Computed values

## HfZr$_{3}$C$_{3}$N (space group R3m, rhombohedral)
DFT (r2SCAN) results
unit cell volume (hexagonal axes): 304.6 Å³
number of atoms in the cell: 24
volume per atom: 12.69 Å³

## CaMnTiN$_{3}$ (space group Imm2, orthorhombic)
DFT (r2SCAN) results
volume of the unit cell: 139.0 Å³
number of atoms in the cell: 12